DFT results

[DFT-r2SCAN] Co1 P1 Pa1 (P-3m1, no. 164): ΔE_hull = 0.0 meV/atom, cohesive energy per atom = 5.92 eV per atom, Fermi-level density of states = 0.69 per eV per atom, γ_band = 4.89 mJ/(mol K²), ρ_calc = 10.8 g/cm³, ΔE_f with SOC = -1.116 eV per atom
[DFT-r2SCAN] Ag1 Mg2 Sn1 (P21/m, no. 11): ΔE_hull = 75 meV/atom, cohesive energy per atom = 2.52 eV per atom, Fermi-level density of states = 0.26 per eV per atom, γ_band = 2.48 mJ/(mol K²), ρ_calc = 5.37 g/cm³, ΔE_f with SOC = -0.135 eV per atom
[DFT-r2SCAN] Na2 S4 Sn1 Zr1 (P2/m, no. 10): ΔE_hull = 50 meV/atom, cohesive energy per atom = 4.23 eV per atom, Fermi-level density of states = 0.06 per eV per atom, γ_band = 1.20 mJ/(mol K²), ρ_calc = 3.62 g/cm³, ΔE_f with SOC = -1.357 eV per atom
[DFT-r2SCAN] Co2 Sc5 Zn1 (I4/mcm, no. 140): ΔE_hull = 74 meV/atom, cohesive energy per atom = 4.07 eV per atom, Fermi-level density of states = 0.67 per eV per atom, γ_band = 12.64 mJ/(mol K²), ρ_calc = 4.52 g/cm³
[DFT-r2SCAN] CaMg (Pm-3m): ΔE_hull = 18 meV/atom, cohesive energy per atom = 1.98 eV per atom, Fermi-level density of states = 0.78 per eV per atom, γ_band = 3.68 mJ/(mol K²), ρ_calc = 1.71 g/cm³
[DFT-r2SCAN] Sc2Ir2Zn (Immm): ΔE_hull = 82 meV/atom, cohesive energy per atom = 5.61 eV per atom, Fermi-level density of states = 0.51 per eV per atom, γ_band = 6.05 mJ/(mol K²), ρ_calc = 10.24 g/cm³, ΔE_f with SOC = -0.847 eV per atom
[DFT-r2SCAN] Y3Pd2In2 (Cmmm): ΔE_hull = 51 meV/atom, cohesive energy per atom = 4.43 eV per atom, Fermi-level density of states = 0.49 per eV per atom, γ_band = 8.12 mJ/(mol K²), ρ_calc = 7.08 g/cm³
[DFT-r2SCAN] Zn2Al5 (C2/c): ΔE_hull = 81 meV/atom, cohesive energy per atom = 2.91 eV per atom, Fermi-level density of states = 0.36 per eV per atom, γ_band = 5.95 mJ/(mol K²), ρ_calc = 3.95 g/cm³